r2SCAN meta-GGA run on TlLuS2 in No. 166 finished: mean atomic volume = 25.1 Å³/atom
GGA-PBEsol run on AgAl in I41/amd finished: θD from elastic constants = 188.8 K